Computed values

monoclinic TiPu<sub>2</sub>Na<sub>3</sub>S<sub>6</sub> (#12) by DFT-r2SCAN -> magnetisation 0.48 T
tetragonal CoCa<sub>2</sub>LiN<sub>2</sub> (#136) by DFT-r2SCAN -> magnetisation 0.25 T
triclinic Pu<sub>3</sub>PtK<sub>2</sub>O<sub>12</sub> (#1) by DFT-r2SCAN -> magnetisation 0.072 T
tetragonal Pt<sub>2</sub>MoV (#123) by DFT-r2SCAN -> magnetisation 0.084 T, spin polarisation at Fermi level -5 %
WMo2Mn5B2 (P4/mbm) by DFT-r2SCAN -> magnetisation 0.075 T, spin polarisation at Fermi level 5 %
monoclinic EuRbCs<sub>2</sub>F<sub>6</sub> (#14) by DFT-r2SCAN -> magnetisation 0.31 T
hexagonal Bi<sub>2</sub>IrSc<sub>6</sub> (#189) by DFT-r2SCAN -> magnetisation 0.17 T, spin polarisation at Fermi level 34 %
Sr5Zn2Ga5 (C2/m) by DFT-r2SCAN -> magnetisation 0.044 T, spin polarisation at Fermi level -7 %
tetragonal Pt<sub>12</sub>PdRh<sub>3</sub> (#123) by DFT-r2SCAN -> magnetisation 0.38 T, spin polarisation at Fermi level -8 %
tetragonal AuCrY<sub>2</sub>C (#123) by DFT-r2SCAN -> magnetisation 0.31 T, spin polarisation at Fermi level 24 %
monoclinic Pt<sub>8</sub>CoMo<sub>2</sub> (#12) by DFT-r2SCAN -> magnetisation 0.16 T, spin polarisation at Fermi level -1 %
MgCrF5 (P21/c) by r2SCAN+U -> magnetisation 0.42 T
tetragonal MgScSb (#129) by DFT-r2SCAN -> magnetisation 0.094 T, spin polarisation at Fermi level 51 %
rhombohedral U<sub>3</sub>LaCs<sub>2</sub>O<sub>12</sub> (#166) by DFT-r2SCAN -> magnetisation 0.031 T, spin polarisation at Fermi level -74 %
tetragonal AlPt<sub>3</sub>Pd<sub>12</sub> (#123) by DFT-r2SCAN -> magnetisation 0.13 T, spin polarisation at Fermi level -21 %